With HSE06, we obtain for Tl2MnCr3F12 (R-3m) a sizes of the largest moments within atomic spheres (Mn) of 4.27 μB and a sizes of the largest moments within atomic spheres (Cr) of 2.69 μB.
With r2SCAN, we obtain for Ca4Ag2Ga (R-3m) a volume of 28.0 Å³/atom.